Calculated properties

Within Meep, on r²SCAN, AcHf₂N₃ (space group No. 71) is found to have a wire grid polarizer contrast ratio at 365 nm of 12.7 dB and a WGP transmission T (λ = 365 nm) of 70 %.

pyrite-type NiSe₂ (space group No. 205) was studied in Meep, on r²SCAN with the gap of HSE06, where its wire grid polarizer contrast ratio at 365 nm equals 29.9 dB and its WGP transmission T (λ = 365 nm) equals 65 %.